DFT results

When Si$_{3}$Zn (P$\bar{6}$m2) is calculated with PET-OMAD-S (machine-learned potential), the cell volume V is 57.15 Å³ and the number of atoms in the cell is 4.
We ran PET-MAD-S 1.6 (machine-learned potential) on Ag2SiTe3 (Imm2) and found that its unit-cell volume is 366.9 Å³, its number of formula units Z is 2 and its volume per atom is 30.58 Å³.
When Ba$_{3}$O$_{9}$SnTi$_{2}$ (Cmmm) is calculated with SevenNet-0 (machine-learned potential), the cell volume is 409.3 Å³ and the number of atoms in the cell is 30.
When L12 Ni$_{3}$Sn is calculated with r²SCAN, the volume of the unit cell is 50.16 Å³ and the number of atoms in the cell is 4.
We ran PBE+D3(BJ) on B3 beryllium telluride and found that its volume of the unit cell (Z = 4) is 174.3 Å³.
We ran vdW-DF3-opt1 on Ag$_{2}$BiCl$_{6}$Tl (R3) and found that its volume of the unit cell (hexagonal axes) is 813.8 Å³ and its number of atoms in the cell is 30.
When B$_{2}$Co$_{3}$Zn$_{2}$ (Cmmm) is calculated with HSE (remark: doubtful: the cell isn't fully relaxed), the unit cell volume is 144.2 Å³, the number of formula units Z is 2 and the volume per atom is 10.30 Å³.
We ran r2SCAN+rVV10 on CuMnP$_{2}$Zn (Pnma) and found that its unit cell volume (Z = 4) is 304.4 Å³.
When YBiTe3 (R3m) is calculated with MACE-MPA-0+D3(BJ) (machine-learned potential), the unit cell volume (hexagonal axes, Z = 3) is 499.3 Å³ and the volume per atom is 33.28 Å³.
We ran r²SCAN on O$_{5}$RbSbZr (Pnma) and found that its conventional cell volume is 506.9 Å³ and its number of formula units Z is 4.
When Ga$_{3}$In$_{2}$P$_{3}$Te$_{3}$ (Pmm2) is calculated with GGA-PBEsol, the cell volume V (11 atoms) is 288.1 Å³ and the volume per atom is 26.19 Å³.
We ran MACE-MPA-0 (machine-learned potential) on MgSSe$_{2}$Zn$_{2}$ (Imm2) and found that its unit cell volume is 283.6 Å³ and its number of formula units Z is 2.